Calculated properties

Within r²SCAN+rVV10, a SeO2(201) slab (P42/mbc, No. 135) is found to have a valence band maximum below the vacuum level of 7.8 eV.
a NiCr2S4(100) slab (C2/m, No. 12) (terminated by a half-occupied layer of Ni over S, from the bulk band edges) was studied in HSE06, where its valence band maximum below the vacuum level equals 6.3 eV.
a CdZnF4(001) slab (I41/a, No. 88) was studied in r²SCAN, where its valence band maximum below the vacuum level equals 8.8 eV.
a MgCu2SiS2Se2(110) slab (Fmm2, No. 42) (11.0 Å film) was studied in BEEF-vdW, where its valence band maximum below the vacuum level equals 5.7 eV.
a Sr2Fe2OSe2F2(103) slab (I4/mmm, No. 139) (terminated by FeO over Se, from the bulk band edges) was studied in r²SCAN, where its valence band maximum below the vacuum level equals 4.2 eV.
Within HSE06, a Cu6Zn3As4S12(11-20) slab (R3, No. 146) (terminated by CuS over CuS and S, from the bulk band edges) is found to have a valence band maximum below the vacuum level of 5.6 eV.
Within r²SCAN, an OsS2(101) slab (Pnnm, No. 58) is found to have a valence band maximum below the vacuum level of 4.8 eV.
Within r²SCAN+U, a NiAlBO4(010) slab (Pnma, No. 62) is found to have a valence band maximum below the vacuum level of 5.3 eV.
Within r²SCAN, a Na2SrCoO4(100) slab (I-4, No. 82) (14.2 Å film) is found to have a valence band maximum below the vacuum level of 5.1 eV.
Within r²SCAN+rVV10, the (10-12) surface of Ge3Te2Se (P-3m1) is found to have a valence band maximum below the vacuum level of 4.4 eV.
a BiTaO5(010) slab (Cc, No. 9) was studied in r²SCAN, where its valence band maximum below the vacuum level equals 6.8 eV.
a Sr2VO4I(100) slab (Pbcm, No. 57) was studied in r²SCAN, where its valence band maximum below the vacuum level equals 6.6 eV.
a Ge4Se3S(100) slab (Pmn21, No. 31) (terminated by Ge2SeS over Ge2Se2, from the bulk band edges) was studied in HSE06, where its valence band maximum below the vacuum level equals 4.7 eV.
Within r²SCAN, a RhSbO4(100) slab (I41md, No. 109) (terminated by O over RhSbO2, from the bulk band edges) is found to have a valence band maximum below the vacuum level of 6.5 eV.
Within r²SCAN+D4, the (0001) surface of Li2Ag4Te3 (P-3m1) is found to have a valence band maximum below the vacuum level of 4.7 eV.
Within r²SCAN+rVV10, a BaAuScTe3(001) slab (P21/m, No. 11) (terminated by Te over Te and Sc, from the bulk band edges) is found to have a valence band maximum below the vacuum level of 4.8 eV.
The (110) surface of M-YTaO4 (C2/c) (ending in YO over O, from the bulk band edges) was studied in r²SCAN, where its valence band maximum below the vacuum level equals 5.6 eV.
An isolated sheet of As2Se3 (-1.2% biaxial strain in its plane) was studied in HSE06@PBE, where its valence band maximum below the vacuum level equals 5.2 eV.
Within r²SCAN+rVV10, a RuOF2(001) slab (Immm, No. 71) (terminated by F over RuO, from the bulk band edges) is found to have a valence band maximum below the vacuum level of 6.9 eV.
a Ge2SiS4(100) slab (P21/c, No. 14) (terminated by Ge over S, from the bulk band edges) was studied in HSE06, where its valence band maximum below the vacuum level equals 6.1 eV.
a pyrochlore Ho2Sn2O7(110) slab (terminated by a half-occupied layer of O over a half-occupied layer of HoSn, a half-occupied layer of O and HoSnO3, from the bulk band edges) was studied in r²SCAN (remark: 4f levels left out), where its valence band maximum below the vacuum level equals 6.5 eV.
The (011) surface of Hf2ZrN4 (Cmcm) (ending in N over N, Hf, N, Zr and Hf, from the bulk band edges) was studied in HSE06, where its valence band maximum below the vacuum level equals 5.9 eV.
a NaGe3P3(011) slab (Pmc21, No. 26) (terminated by Na over P, from the bulk band edges) was studied in HSE06, where its valence band maximum below the vacuum level equals 4.9 eV.
a ZnAs2O4(110) slab (P42/mbc, No. 135) was studied in r²SCAN, where its valence band maximum below the vacuum level equals 6.3 eV.